formula; space group; system; method; remark; result
Mn₂TiSn; Fm-3m; Sn-119 Moessbauer spectrometry; DFT-r2SCAN; -; "Sn IS vs. CaSnO₃ or SnO₂ 1.34 mm/s; Sn quadrupole splitting 0.00 mm/s"
Ta7Co; Im-3m; -; HISS; -; density of states N(E) averaged over approximately EF ± 0.2 eV 0.760 states/eV per atom
CaAl₂SnAs₄; I-42m; -; r2SCAN+rVV10; -; r2SCAN-BTE phonon thermal conductivity at 300 K, maximised over all directions 4.02 W/(m K)
LiPr₂(CN₂)₂F₃; C2/c; -; DFT-r2SCAN; -; "electric field gradient Vzz at Li 0.23 ×10²¹ V/m²; ηQ(Li) 0.54; magnitude of the Li quadrupole coupling constant 0.227 MHz; highest Li NQR frequency 0.119 MHz; electric field gradient Vzz at C -4.08 ×10²¹ V/m²; ηQ(C) 0.13"
MgSeO4; Pnma; Li on Mg's site; DD-RSH-CAM; further charges may be stable; "charge-state transition level (0/+1) under the CBM 6.46 eV; charge-state transition level (-1/0) referenced to the VBM 2.92 eV; charge-state transition level (-1/0) under the CBM 5.52 eV"
(102)-oriented CaZnSbF surface; P4/nmm; ZnF termination above Sb; DFT-r2SCAN; -; "energy of occupied surface states above the valence band maximum 0.37 eV; isotropic surface stress f (tensile positive) 0.9 N/m"
2H-MoS₂; -; Rh on the Mo site; DFT-HSE06; -; "charge-state transition level (0/+1) referenced to the VBM 0.31 eV; charge-state transition level (0/+1) under the CBM 1.14 eV; charge-state transition level (-1/0) referenced to the VBM 0.71 eV; charge-state transition level (-1/0) under the CBM 0.74 eV"
CrPt₂; Immm; double counting: fixed, bands: r2scan, kelvin: 600; r2SCAN+DMFT at 600 K with a fixed double counting, paramagnetic, with an assumed rate for phonons; -; dc resistivity ρ at T = 600 K (DMFT) 60 μΩ·cm